Compound & Space group & Theory & Result \\
\hline
NaBaSb & P$\bar{6}$2m, hexagonal & r²SCAN+rVV10 & volume of the conventional unit cell 314.2 Å³; number of formula units Z 3 \\
spinel cadmium selenochromite & Fd$\bar{3}$m, cubic & r²SCAN+U & unit-cell volume (56 atoms) 1273 Å³ \\
B12PbSn & P4/mmm & DFT (PBE) & cell volume V (Z = 1) 149.2 Å³ \\
In4SbAs3 & P-43m & DFT (PBE) & cell volume 253.9 Å³; number of formula units Z 1 \\
InAl$_{3}$N$_{4}$ & P$\bar{4}$3m, cubic & DFT (r2SCAN) & volume of the unit cell (8 atoms) 92.56 Å³; volume per atom 11.57 Å³ \\
HfZr$_{3}$ & P6$_{3}$/mmc, hexagonal & DFT (PBEsol) & unit-cell volume (8 atoms) 178.2 Å³ \\
Ca$_{3}$Zr$_{2}$TiO$_{9}$ & P3c1, trigonal & DFT (r2SCAN) & unit cell volume (Z = 2) 378.9 Å³ \\
CaAg$_{4}$Zn$_{2}$ & I4/mmm, tetragonal & DFT (r2SCAN) & conventional cell volume (Z = 2) 256.9 Å³ \\